Simulation summary

BaMg2SbBi (space group P3m1)
functional: PBEsol
mean electron effective mass: 0.31 electron masses